First-principles data

Compound  Symmetry  Method  Result
cubic ZrRhAs (zirconium rhodium arsenide)  F$\bar{4}$3m  DFT (r2SCAN)  unit cell volume 223.7 Å³; number of atoms in the cell 12
monoclinic BaSr$_{2}$CaSe$_{2}$S$_{2}$  P2/m  optB88-vdW  unit cell volume 238.0 Å³; number of formula units Z 1